Simulation summary

Task: estimate the r2SCAN result for the AlN/GaN(0001) heterojunction with an interfacial Bi_N defect (0.71 x 10^14 cm^-2).
Answer: ΔE_seg (GaN bulk → interface) 0.00 eV and ΔE_seg (AlN bulk → interface) -1.78 eV

Q: What does r2SCAN give for Te in place of Si at the interface of Sc3Si5(11-20) on Si(001) (1.12×10¹⁴ per cm²) (remark: a lone dopant may differ; an idealized interface; this method failed its lab check)?
A: The interface segregation energy E_seg with respect to bulk Si is -2.54 eV, the ΔE_seg (Sc₃Si₅ bulk → interface) is -0.41 eV, the solute partitioning energy from silicon into Sc₃Si₅ is -2.13 eV and the electron barrier change due to interface doping, ΦBn(doped) − ΦBn(clean) is 0.02 eV.